At the DFT (PBEsol) level, B₄P₂NSb in P4̄m2 shows a DOS within ~0.2 eV of EF of 0.083 states/eV per atom.